Computed values

DFT-LDA gives Y₂B₃C₂ in Cmmm, #65 a net magnetic moment of 0.00 μB/formula unit.

GGA-PBEsol gives Mg2RhGa in Fm-3m a net magnetic moment of 0.00 μB per formula unit.

r²SCAN predicts that SrSi₆ in Cmcm, #63 has a magnetic moment of 0.00 μB per formula unit.

r2SCAN0 gives beryllium chloride in Pa3̄, #205 a total spin moment per formula unit of 0.00 μB.

r²SCAN gives La₃CuO₅ in R3m, #160 a magnetic moment of 0.00 μB/formula unit.

GGA-PBEsol predicts that lacunar spinel Mo₄GaSe₈ (remark: another spin order may be lower) has a total magnetization per formula unit of 0.83 μB.

HSE predicts that Sc₂Sn₅O₁₃ in P1̄, #2 has a magnetic moment per formula unit of 0.00 μB.

r²SCAN predicts that NbNiSi in Pnma, #62 has a magnetic moment of 0.00 μB per formula unit.

PBEsol+SOC gives VCo₂Ga in Fm3̄m, #225 a total spin moment per formula unit of 1.99 μB.

r2SCAN+rVV10 gives Y5Ge4Se14 in P-1 a total magnetization per formula unit of 0.00 μB.

r²SCAN predicts that Rh2TiAl in P63/mmc has a magnetic moment of 0.00 μB/formula unit.

r²SCAN predicts that CaFe₂Al₃ in Cmcm, #63 has a net magnetic moment of 0.00 μB per formula unit.

PBE+U predicts that Co3V2O8 in R-3m has a total magnetization per formula unit of 9.00 μB.

HSE gives TaMoCo₄ in P3̄m1, #164 a net magnetic moment of 9.35 μB/formula unit.

r2SCAN+rVV10 predicts that hexagonal lanthanum bromide has a magnetic moment of 0.00 μB/formula unit.

GGA-PBEsol gives SrEuAu₄Sn₄ in P4mm, #99 (remark: another spin order may be lower) a magnetic moment of 6.93 μB/formula unit.